{"compound": "Au5LaS4", "space_group": "P-1", "method": "GGA-PBEsol", "unit cell volume (10 atoms) [Å³]": 221.3}
{"compound": "tetragonal Hf4NiGa", "space_group": "I422, #97", "method": "r²SCAN", "unit cell volume (Z = 2) [Å³]": 223.9, "volume per atom [Å³]": 18.66}
{"compound": "monoclinic La2AlRhO6", "space_group": "P2_1/m, #11", "method": "r²SCAN", "unit cell volume (20 atoms) [Å³]": 234.8}
{"compound": "monoclinic Ta2W3Si10", "space_group": "C2/m, #12", "method": "GGA-PBEsol", "unit cell volume (Z = 2) [Å³]": 413.4}
{"compound": "tetragonal Nb2Ni5Cu", "space_group": "P4/mmm, #123", "method": "r²SCAN", "unit cell volume [Å³]": 97.84, "number of atoms in the cell": 8}
{"compound": "rhombohedral GeSb3", "space_group": "R-3m, #166", "method": "PET-OMat-S (machine-learned potential)", "unit cell volume (hexagonal axes, 24 atoms) [Å³]": 699.1, "volume per atom [Å³]": 29.13}
{"compound": "hexagonal Zr4C2SbTe", "space_group": "P-6m2, #187", "method": "r²SCAN", "unit cell volume [Å³]": 145.2, "number of formula units Z": 1}
{"compound": "monoclinic HfMoAs4", "space_group": "Cm, #8", "method": "PET-MAD-S 1.6 (machine-learned potential)", "unit cell volume (Z = 2) [Å³]": 222.7}
{"compound": "monoclinic Ca4Bi4O8IBrCl2", "space_group": "Cm, #8", "method": "HSE06", "unit cell volume [Å³]": 807.7, "number of atoms in the cell": 40}
{"compound": "wurtzite cadmium selenide", "method": "AM05", "unit cell volume [Å³]": 113.5, "number of atoms in the cell": 4}
{"compound": "fcc palladium", "method": "r²SCAN", "unit cell volume (4 atoms) [Å³]": 60.33, "volume per atom [Å³]": 15.08}
{"compound": "triclinic Sn17Te7S24Cl20", "space_group": "P1, #1", "method": "r²SCAN+rVV10", "unit cell volume [Å³]": 1933, "number of atoms in the cell": 68}